DFT results

FeV(BO3)2 [P21/c] / G0W0 from HSE06 / least direct gap within one spin by G0W0 from HSE06: 3.54 eV / splitting of the conduction edge between the spins by G0W0 from HSE06: 0.00 eV / band gap by G0W0 from HSE06: 3.41 eV / splitting of the valence edge between the spins by G0W0 from HSE06: 0.00 eV